Calculated properties

Formula	Symmetry	Case	Functional	Photodetector bandwidth [GHz]	Quantum efficiency at a wavelength of 450 nm [%]	Bandwidth-efficiency product [GHz]	Saturation photocurrent density [A/cm²]
Ca2BeN2	I4/mmm	wavelength: 450, thickness: 1000, diameter: 30, bias: 2, gap: HSE06, bands: semilocal	a photodiode's simulation (drift-diffusion, with HSE06's gap and AMSET on r²SCAN's bands)	5.38	6	0.34	1252.7